Computed values

crystal & symmetry & theory & result \\
\hline
tetragonal ordered Hg$_{0.5}$Zn$_{0.5}$Se & I-42d, tetragonal & r2SCAN+rVV10 & pressure dependence of the mean index of refraction d⟨n⟩/dP -20.05 10⁻³ per GPa; largest stress-optical coefficient 24.19 per TPa; maximum M$_{2}$ (longitudinal acoustic mode) 42.92 10⁻¹⁵ s³/kg; highest value of the Brillouin figure n⁷p²/(ρv) 1030.8 10⁻⁹ m² s/kg \\
triclinic NaO$_{8}$SbW$_{2}$ & P1, triclinic & DFT (r2SCAN) & pressure dependence of the mean index of refraction d⟨n⟩/dP 37.97 10⁻³ per GPa; maximum M$_{2}$ (longitudinal acoustic mode) 102.29 10⁻¹⁵ s³/kg; highest value of the Brillouin figure n⁷p²/(ρv) 1027.6 10⁻⁹ m² s/kg \\